Calculated properties

trigonal Bi2Se3 (P-3m1) by r²SCAN+rVV10 => net spin moment 0.00 μB/atom
tetragonal Bi3Ba2K3 (I4cm) by r²SCAN+rVV10 => net spin moment 0.00 μB/atom
RbZrFeAs2 (I-4m2), spins alternating (110) planes by DFT-PBE => net spin moment 0.00 μB/atom
rhombohedral Cd3BO3As (R3c) by DFT (r2SCAN) => net spin moment 0.00 μB/atom
hexagonal In3Au2PtNa3 (P-62m) by DFT-PBE => net spin moment 0.00 μB/atom
tetragonal Al3Li8As (I-4m2) by DFT-PBE => net spin moment 0.00 μB/atom
CoNi3Al4 (Im-3m) by DFT-PBEsol => net spin moment 0.07 μB/atom
orthorhombic Sr3PO4N (Fmm2) by DFT (r2SCAN) => net spin moment 0.00 μB/atom
BaLaCu2O6 (P4/mmm) by DFT (r2SCAN) => net spin moment 0.00 μB/atom
orthorhombic AlNi2CaO6 (Ama2) by r²SCAN+rVV10 (remark: the magnetic order is undecided) => net spin moment 0.00 μB/atom
rhombohedral Y2CaTe4 (R-3m) by DFT-PBE => net spin moment 0.00 μB/atom
UNbO4(OH)2 (P21) by r²SCAN+rVV10 (remark: the magnetic order is undecided) => net spin moment 0.00 μB/atom
hexagonal SrKP (P6_3/mmc) by r²SCAN+rVV10 => net spin moment 0.00 μB/atom
Cs2PtI4Cl2 (I4/mmm) by r²SCAN+rVV10 => net spin moment 0.00 μB/atom
cubic ScTlFr2Cl6 (Fm-3m) by HSEsol => net spin moment 0.00 μB/atom
orthorhombic NiCoSi (Pnma) by DFT (r2SCAN) => net spin moment 0.21 μB/atom
tetragonal GaKI2 (P4/mmm) by DFT (r2SCAN) => net spin moment 0.00 μB/atom
orthorhombic Ga2ZnAs2PH3S (Cmc2_1) by hybrid DFT (HSE06) => net spin moment 0.00 μB/atom
cubic RuPo2 (F-43m) by r²SCAN+rVV10 => net spin moment 0.00 μB/atom
tetragonal NiFeBaAs2 (I-4m2) by DFT (r2SCAN) => net spin moment 0.00 μB/atom
CuCr2O4 (I41/amd) by hybrid DFT (HSE06) => net spin moment 0.00 μB/atom; vs experimental value: saturation moment per atom 0.071 μB (tetragonally distorted normal spinel, approximate value)
CoPtS2Br2 (R-3m) by r²SCAN+rVV10 => net spin moment 0.00 μB/atom
tetragonal Ni2Si (I4/mcm) by DFT (r2SCAN) => net spin moment 0.00 μB/atom
cubic SnZrF6 (Fm-3m) by r²SCAN+rVV10 => net spin moment 0.00 μB/atom
cubic pyrochlore Nb2Cd2O7 by DFT (r2SCAN) => net spin moment 0.00 μB/atom
hexagonal Be2Ni2TaZr (P-62m) by DFT (r2SCAN) => net spin moment 0.00 μB/atom
tetragonal Nb2La4N7 (P4/mmm) by DFT (r2SCAN) => net spin moment 0.00 μB/atom
rhombohedral Li3PCl6 (R3) by r²SCAN+rVV10 => net spin moment 0.00 μB/atom
orthorhombic IBr (Cmcm) by optB86b-vdW => net spin moment 0.00 μB/atom
hexagonal Tc3Re (P6_3/mmc) by DFT (r2SCAN) => net spin moment 0.00 μB/atom
KFe2As2 (I4/mmm) by DFT-PBE => net spin moment 0.31 μB/atom
monoclinic RhMnSr2O6 (P2_1/c) by DFT (r2SCAN) => net spin moment 0.40 μB/atom